Computed values

r²SCAN predicts that Sr2LuTaO6 [P21/c] has an occupation n_5d per Lu atom of 1.3, a mean energy of the filled lutetium 5d states measured from the valence band edge of -2.49 eV, an occupation n_4f per Lu atom of 14, a mean energy of the filled lutetium 4f states measured from the valence band edge of -1.27 eV, an occupation n_5d per Ta atom of 2.4 and a mean energy of the filled tantalum 5d states measured from the valence band edge of -3.40 eV.
PET-MAD-S 1.6 (machine-learned potential) predicts that AuIn4Sb [R-3m] has a Hill shear modulus of 9.56 GPa, a Hill-averaged Young's modulus of 26.94 GPa, a stiffness matrix element C11 of 61.90 GPa, a stiffness matrix element C12 of 37.86 GPa, a stiffness matrix element C13 of 41.82 GPa and a stiffness matrix element C33 of 81.70 GPa.
r²SCAN+rVV10 gives Cs2TeS4 [C2/m] a formation energy from the elements of -0.79 eV per atom.
r²SCAN predicts that SrMnGa2Ge [P2/m] has a unit-cell parameter a of 4.701 Å, a b-axis length of 4.726 Å and a c lattice constant of 4.725 Å.
r²SCAN predicts that Ca2NiCu [P21/m] has a bare Drude plasma energy of 3.77 eV, a minimum Drude plasma frequency over polarization directions of 2.61 eV, a position of the lowest plasmon resonance of 7.34 eV, a plasmonic figure of merit −ε′/ε″ at 633 nm of 0.27, an opaque-surface solar absorptance α_sol of 41 % and a visible light transmittance of a 10 nm film of 33 %.
r²SCAN predicts that titanium zinc nitride (Ti3ZnN) [Cmcm, #63] has an average DOS within approximately ±0.4 eV of the Fermi level of 0.653 states/eV per atom.
GGA-PBEsol gives ordered LiCl0.5Br0.5 [P-4m2, #115] a mean atomic volume of 22.2 Å³/atom.
HSE predicts that ordered Cs0.5Rb0.5Bi [P2_12_12_1, #19] has a calculated bandgap energy of 0.76 eV.
r²SCAN+rVV10 predicts that cubic ZnSe(110) covered by tetragonal Sr2Nb5O9(001) has a minimum distance across the interface d_min of 1.98 Å and an interface dipole of -1.84 eV.
r²SCAN+U gives V2O4F [Cc, #9] a largest local moment of 0.70 μB, a magnetic polarization J of 0.00 T and a ferromagnetic stabilization energy relative to the lowest competing magnetic order of -4 meV per magnetic atom.
r²SCAN+SOC predicts that fluckite (CaMn(HAsO4)2·2H2O) has a magnetic anisotropy energy density of 0.016 MJ/m³ and a magnetic anisotropy ΔE of 0.021 meV per magnetic atom.
PET-OMAD-S (machine-learned potential) predicts that ordered CuIn0.5Al0.5S2 [I-42m, #121] (on the lattice of Cu2GaAlS4) has a minimum optical phonon frequency ω_min at the Γ point (imaginary modes negative) of 55.52 cm^-1.
r²SCAN shifted to the HSE06 gap predicts that sodium neptunium tin oxide (Na2NpSnO6) [P2_1/c, #14] has a photon energy at which the direct absorption coefficient reaches 1 μm⁻¹ of 4.25 eV, a calculated blueshift of the absorption onset from the bandgap of 0.83 eV, a photon energy at which the direct absorption coefficient reaches 10 μm⁻¹ of 4.47 eV, a direct contribution to the absorption coefficient at 589 nm of 0.00 per μm and an ideal solar cell efficiency for a 0.5 μm thick absorber with direct absorption only of 0.0 %.
r²SCAN+U predicts that CsPuSnI6 [P312] has an energy above hull (E_hull) of 13 meV per atom and a density of 4.29 g/cm3.
MACE-MPA-0 (machine-learned potential) gives the La-Ir compound LaIr [P6_3/mmc, #194] a formation energy from the elements of -0.75 eV per atom.
r²SCAN+rVV10 gives sodium strontium gold selenide (NaSrAuSe2) [P2/c, #13] a conduction-band effective mass of 0.56 m0.
Boltzmann equation in r²SCAN, with Ca's mass set to 10 predicts that calcium gallium oxide (CaGa4O7) [C2/c, #15] (temperature: 300, mass of: Ca, mass: 10.0) has an average lattice thermal conductivity at 300 K (BTE, r2SCAN) with the atomic mass of one element changed of 8.03 W/m-K, a largest eigenvalue of κ_lat (r2SCAN, phonon BTE, T = 300 K, one element's mass altered) of 10.83 W/m-K, a r2SCAN BTE phonon thermal conductivity κph in the direction of poorest heat conduction at 300 K, with one element assigned a different mass of 6.54 W/m-K, a lattice thermal conductivity anisotropy κ_max/κ_min at 300 K with one element's mass changed (BTE, r2SCAN) of 1.65, a direction-averaged κL at 300 K without isotope scattering (r2SCAN phonon BTE, modified atomic mass for one element) of 8.08 W/m-K and a mean fractional linewidth ⟨Γ/ω⟩ at T = 300 K from the phonon BTE (r2SCAN, one element assigned a different mass) of 1.28 %.
a learned potential, harmonic, on a structure that the potential relaxed and DFT didn't predicts that Hf2Sb3Te [Cm, #8] has a frequency of the softest zone-centre optic mode with a machine-learning interatomic potential (negative when imaginary) of 84 cm^-1, a maximum phonon frequency at Γ from a machine-learned interatomic potential (no NAC) of 186 cm^-1, a MLIP-predicted frequency of the softest cell-doubling mode (negative for an unstable mode) of 45 cm^-1, a largest imaginary phonon frequency from a machine-learning potential (given as negative, 0 if none) of 0 cm^-1, a highest phonon frequency from a machine-learned interatomic potential of 187 cm^-1 and an average phonon frequency from a machine-learning interatomic potential of 124 cm^-1.
r²SCAN predicts that magnesium iridium germanide (Mg2Ir3Ge2) [R-3m, #166] has a mean Bader atomic volume of magnesium of 5.9 Å³, a mean Bader atomic volume of iridium of 23.3 Å³ and a mean Bader atomic volume of germanium of 14.6 Å³.
r²SCAN gives NaLiRuO3 [C2/m] an energy above hull (E_hull) of 6 meV per atom, a cohesive energy of 4.54 eV per atom and a density of 4.87 g/cm3.
r²SCAN predicts that manganese uranium nitride (MnU2N3) [Immm, #71] has an elastic constant C44 of 78.1 GPa, an elastic constant C55 of 86.4 GPa and an elastic constant C66 of 81.9 GPa.
r²SCAN gives lanthanum copper oxide (LaCu2O4) [C2/c, #15] (at 300 K) a cubic anharmonic force as a percentage of the harmonic force at classical thermal displacements of 17, a percentage contribution of four-phonon processes to the scattering of heat-carrying phonons of 3 and a percentage of lattice thermal conductivity from wave-like tunnelling of 2.
r²SCAN+rVV10 with HSE06 band edges predicts that orthorhombic FeAl3Si2(100)/trigonal ThCu2P2(10-11) (remark: this method failed a lab check: a barrier's change between two metals on one substrate) has a Schottky barrier Φn of -0.142 eV and a Schottky barrier Φp of 0.491 eV.
r²SCAN+SOC predicts that ordered Rb0.5Li0.5LaS2 [Cmcm, #63] has a hole-band spin splitting of 0.00 meV, a VB spin-splitting coefficient α of 0.00 eV Å, a spin splitting ΔCB of 0.00 meV and a conduction-band spin-splitting coefficient α of 0.00 eV Å.